{"compound": "RbSnBr3", "space_group": "Pm-3m", "method": "r2SCAN", "unit cell volume [Å³]": 196.3, "number of atoms in the cell": 5, "volume per atom [Å³]": 39.26}
{"compound": "Rb2ZnBr4", "space_group": "I4/mmm, No. 139", "method": "AM05", "volume of the conventional unit cell (14 atoms) [Å³]": 474.6}
{"compound": "CsCu3S2", "space_group": "P-3m1, No. 164", "method": "HSE06", "volume of the unit cell [Å³]": 173.7, "number of formula units Z": 1}
{"compound": "Sc3Ag2Zn", "space_group": "P4/mmm, No. 123", "method": "PBEsol", "conventional cell volume [Å³]": 113.2, "number of atoms in the cell": 6, "volume per atom [Å³]": 18.87}